Calculated properties

Nb4Rh4Ga2BiSb [I-4] | PET-MAD-S 1.6 (machine-learned potential) | lowest zone-centre optic mode frequency (negative when imaginary): 94.49 cm⁻¹
ZrAg$_2$F$_7$ [C2/c] | HSE | magnitude of the largest Ag magnetic moment within atomic spheres: 0.32 μB | magnitude of the largest F magnetic moment within atomic spheres: 0.18 μB
CsO$_3$ (10-1) surface [P2$_1$/c] | r²SCAN | valence band maximum below the vacuum level: 4.61 eV
NaTlGa2Cl8 [R-3] | r²SCAN+rVV10 shifted to the HSE06 gap | E$_{onset}$ (direct absorption, α = 1/μm): 6.26 eV | theoretical blueshift of the absorption onset from the bandgap: 0.05 eV | E$_{onset}$ (direct absorption, α = 10/μm): 6.46 eV | direct contribution to the absorption coefficient at 589 nm: 0.00 per μm | maximum theoretical PV efficiency for a 0.5-micrometer-thick absorber (direct absorption only): 0.0 %
BePdLaN [P4/nmm] | r²SCAN | DOS(E$_F$): 0.24 per eV per atom
CsAgIn2Te4 [C2/c], temperature: 300 | Boltzmann equation in PET-MAD, on a structure that the potential relaxed and DFT didn't | directionally averaged lattice contribution to the thermal conductivity at 300 K (MLFF + BTE): 0.33 W m⁻¹ K⁻¹ | phonon thermal conductivity in the direction of highest conductivity at 300 K from Boltzmann transport calculations with an ML potential: 0.41 W m⁻¹ K⁻¹ | lowest principal lattice thermal conductivity (LTC) at 300 K from a phonon BTE calculation with a machine learning potential (MLP): 0.22 W m⁻¹ K⁻¹ | MLIP-based Boltzmann-transport lattice thermal conductivity anisotropy (highest/lowest direction) at 300 K: 1.82 | orientation-averaged phonon thermal conductivity at 300 K excluding phonon-isotope scattering (BTE with MLIP force constants): 0.33 W m⁻¹ K⁻¹ | mode-averaged relative phonon linewidth ⟨Γ/ω⟩ (MLFF + BTE, 300 K): 4.60 %
orthorhombic Ga$_2$Se$_3$ [Imm2] | r²SCAN+rVV10 and r²SCAN (remark: signs depend on the cell's orientation) | piezoelectric strain coefficient d$_{15}$: 7.0 pC/N | piezoelectric strain coefficient d$_{24}$: 7.4 pC/N | piezoelectric strain coefficient d$_{31}$: 1.2 pC/N | piezoelectric strain coefficient d$_{32}$: 1.3 pC/N | piezoelectric strain coefficient d$_{33}$: -0.5 pC/N
InAu$_2$Ca$_2$ [Immm] | r²SCAN | absorptive part of the interband relative permittivity at 3 eV: 4.4 | absorptive part of the interband relative permittivity at 5 eV: 5.4
ordered Ta$_{0.5}$Nb$_{0.5}$Co$_2$ [P6$_3$mc] | HSE | theoretical E$_g$: 0.00 eV
AlIr$_2$MgLa$_2$ [Ibam] | r²SCAN | elastic tensor component C$_{44}$: 29.5 GPa | elastic tensor component C$_{55}$: 31.7 GPa | elastic tensor component C$_{66}$: 31.0 GPa
Pd$_3$NiTi$_2$ZrAs$_4$ [Pm] | r²SCAN | DOS(E$_F$): 0.18 per eV per atom
hexagonal diamond Si [P6$_3$/mmc], (11-20) in-plane biaxial strain of +1% | HSE | lowest zone-centre optic mode frequency (negative when imaginary): 112.0 cm⁻¹
M-NbYO$_4$ | r²SCAN | formation energy per atom: -3.46 eV/atom
Fe3Rh12Pt [P4/mmm] | r²SCAN | iron 3d density of states at the Fermi energy per eV per iron atom: 0.44 | rhodium 4d density of states at the Fermi energy per eV per rhodium atom: 1.02 | platinum 5d density of states at the Fermi energy per eV per platinum atom: 1.33
AlGa$_2$ [C2/m] | r²SCAN | optical reflectivity R at 450 nm: 89 % | optical reflectivity R at 550 nm: 84 % | optical reflectivity R at 633 nm: 85 % | optical reflectivity R at 650 nm: 86 %
Ag$_4$Mg$_2$CaSr [Pmm2] | GGA-PBEsol | volume per atom: 23.5 A^3/atom
ZnTe (110)/Bi$_2$O$_2$Te (103) stack | r²SCAN+rVV10 | work of separation W$_{sep}$: 0.574 J/m² | shortest nearest-neighbor distance across the interface: 1.97 angstrom | interfacial dipole energy: 0.612 eV
ScTl$_2$Cl$_5$ [Cmcm] | r²SCAN+rVV10 | average net Bader charge per Tl atom: 0.76 e | average net Bader charge per Sc atom: 2.02 e | average net Bader charge per Cl atom: -0.71 e
Ag2InAlSe4 [I-4], (101) surface, ending in Se over Al, Se and In, from the bulk band edges | r²SCAN+rVV10 | valence band maximum below the vacuum level: 5.92 eV
NiV$_3$Ta$_2$ [R-3m] | vdW-DF2 | volume per atom: 15.3 A^3/atom
FeAlF6 [R-3] | GW (G0W0 from r²SCAN) | theoretical E$_g$: 6.95 eV
Cr4InGeC2 [P-6m2] | r²SCAN | volume per atom: 12.8 A^3/atom
AuRhS2 [C2/c] | HSE | theoretical minimum direct band gap: 1.23 eV | theoretical band-gap energy (incl. SOC): 1.00 eV | theoretical direct gap E$_g$,dir with spin-orbit coupling included: 1.16 eV
VK$_2$Te$_3$O$_{12}$ [R-3m] | r²SCAN | magnitude of the V spin magnetic moment with spin-orbit coupling: 0.73 μB